DFT results

Q: What does r²SCAN+SOC give for electrons as charge carriers in Al$_2$ScF$_9$ in #164 (remark: The electrons are so heavy that they may hop rather than move in bands, which the calculation assumes)?
A: The Seebeck coefficient at 600 K (doping 1e+18 per cm³) is -905 μV/K, the Seebeck coefficient at 600 K (doping 1e+19 per cm³) is -707 μV/K, the Seebeck coefficient at 600 K (doping 1e+20 per cm³) is -508 μV/K and the Seebeck coefficient at 600 K (doping 1e+21 per cm³) is -308 μV/K.

Q: What does HSE06+SOC give for electrons in CaCrO4 in Cmcm?
A: The Seebeck coefficient at 600 K (doping 1e+18 per cm³) is -831 μV/K, the Seebeck coefficient at 600 K (doping 1e+19 per cm³) is -633 μV/K, the Seebeck coefficient at 600 K (doping 1e+20 per cm³) is -435 μV/K and the Seebeck coefficient at 600 K (doping 1e+21 per cm³) is -242 μV/K.

Task: estimate the HSE06+SOC result for free holes in Ge$_8$Te$_7$Se in #160.
Answer: Seebeck coefficient at 600 K (doping 1e+18 per cm³) 539 μV/K, Seebeck coefficient at 600 K (doping 1e+19 per cm³) 383 μV/K, Seebeck coefficient at 600 K (doping 1e+20 per cm³) 195 μV/K and Seebeck coefficient at 600 K (doping 1e+21 per cm³) 53 μV/K

Q: What does r²SCAN+SOC give for electron transport in YKGeS4 in #4?
A: The Seebeck coefficient at 600 K (doping 1e+18 per cm³) is -694 μV/K, the Seebeck coefficient at 600 K (doping 1e+19 per cm³) is -495 μV/K, the Seebeck coefficient at 600 K (doping 1e+20 per cm³) is -298 μV/K and the Seebeck coefficient at 600 K (doping 1e+21 per cm³) is -102 μV/K.

Task: estimate the r²SCAN+SOC result for electrons as charge carriers in Ga$_2$Mg$_3$S$_6$ in #146.
Answer: Seebeck coefficient at 600 K (doping 1e+18 per cm³) -461 μV/K, Seebeck coefficient at 600 K (doping 1e+19 per cm³) -267 μV/K and Seebeck coefficient at 600 K (doping 1e+20 per cm³) -105 μV/K

Q: What does r²SCAN+SOC give for electrons as charge carriers in beta-Mo$_2$ZrO$_8$?
A: The Seebeck coefficient at 600 K (doping 1e+18 per cm³) is -699 μV/K, the Seebeck coefficient at 600 K (doping 1e+19 per cm³) is -501 μV/K, the Seebeck coefficient at 600 K (doping 1e+20 per cm³) is -307 μV/K and the Seebeck coefficient at 600 K (doping 1e+21 per cm³) is -138 μV/K.

Q: What does r²SCAN+SOC give for electrons in Ag2ZrTeO6 in R-3?
A: The Seebeck coefficient at 600 K (doping 1e+18 per cm³) is -528 μV/K, the Seebeck coefficient at 600 K (doping 1e+19 per cm³) is -338 μV/K, the Seebeck coefficient at 600 K (doping 1e+20 per cm³) is -190 μV/K and the Seebeck coefficient at 600 K (doping 1e+21 per cm³) is -75 μV/K.

Q: What does r²SCAN+SOC give for electrons in CaY2Te4 in P2/m (remark: The undoped crystal's own electrons and holes change the coefficient by 10 μV/K or more up to 10¹⁹ per cm³ at 900 K, and the second set's often at heavier doping and lower temperature too. Those values hang on the gap, and on giving electrons and holes the same relaxation time. r2SCAN usually makes a gap too narrow. HSE06 gives these bands a gap of 0.90 eV)?
A: The Seebeck coefficient at 600 K (doping 1e+18 per cm³) is -538 μV/K, the Seebeck coefficient at 600 K (doping 1e+19 per cm³) is -350 μV/K, the Seebeck coefficient at 600 K (doping 1e+20 per cm³) is -179 μV/K and the Seebeck coefficient at 600 K (doping 1e+21 per cm³) is -65 μV/K.

Q: What does r²SCAN+SOC give for holes in Y2Ti2O5Se2 in I4/mmm (remark: The undoped crystal's own electrons and holes change the coefficient by 10 μV/K or more up to 10¹⁹ per cm³ at 600 K and up to 10²⁰ at 900 K, and the second set's often at heavier doping and lower temperature too. Those values, of which some even have their sign reversed, hang on the gap, and on giving electrons and holes the same relaxation time. r2SCAN usually makes a gap too narrow. HSE06 gives these bands a gap of 1.13 eV)?
A: The Seebeck coefficient at 600 K (doping 1e+18 per cm³) is 57 μV/K, the Seebeck coefficient at 600 K (doping 1e+19 per cm³) is 312 μV/K, the Seebeck coefficient at 600 K (doping 1e+20 per cm³) is 181 μV/K and the Seebeck coefficient at 600 K (doping 1e+21 per cm³) is 109 μV/K.

Q: What does r²SCAN+SOC give for holes in Ca4BiNTe in Cmcm (remark: The undoped crystal's own electrons and holes change the coefficient by 10 μV/K or more up to 10¹⁸ per cm³ at 900 K, and the second set's often at heavier doping and lower temperature too. Those values hang on the gap, and on giving electrons and holes the same relaxation time. r2SCAN usually makes a gap too narrow. HSE06 gives these bands a gap of 0.87 eV)?
A: The Seebeck coefficient at 600 K (doping 1e+18 per cm³) is 446 μV/K, the Seebeck coefficient at 600 K (doping 1e+19 per cm³) is 262 μV/K and the Seebeck coefficient at 600 K (doping 1e+20 per cm³) is 122 μV/K.

Task: estimate the r²SCAN+SOC result for electrons in As8Te9 in R-3m (remark: The undoped crystal's own electrons and holes change the coefficient by 10 μV/K or more up to 10¹⁹ per cm³ at 300 K, up to 10²⁰ at 600 K and up to 10²⁰ at 900 K, and the second set's often at heavier doping and lower temperature too. Those values hang on the overlap, and on giving electrons and holes the same relaxation time. r2SCAN can close a real gap. HSE06 gives these bands no gap).
Answer: Seebeck coefficient at 600 K (doping 1e+19 per cm³) -29 μV/K and Seebeck coefficient at 600 K (doping 1e+20 per cm³) -97 μV/K

Q: What does HSE06+SOC give for electrons as charge carriers in In$_2$Mg$_3$Se$_6$ in #146?
A: The Seebeck coefficient at 600 K (doping 1e+18 per cm³) is -381 μV/K, the Seebeck coefficient at 600 K (doping 1e+19 per cm³) is -193 μV/K and the Seebeck coefficient at 600 K (doping 1e+20 per cm³) is -63 μV/K.